Simulation summary

According to r²SCAN, Re3CrB2 (space group Cmcm) has a magnetic moment per formula unit of 0.00 μB.
According to HSEsol, GaCuMn (space group P63/mmc) (remark: other calculations of this phase find no net moment) has a magnetic moment per formula unit of 3.93 μB.
According to r²SCAN, NiZrGe half-Heusler has a magnetic moment per formula unit of 0.00 μB.
At the HSE level, Cu6Mg6Sr6Ba3As4P8 (space group C2/m) shows a magnetic moment per formula unit of 0.00 μB.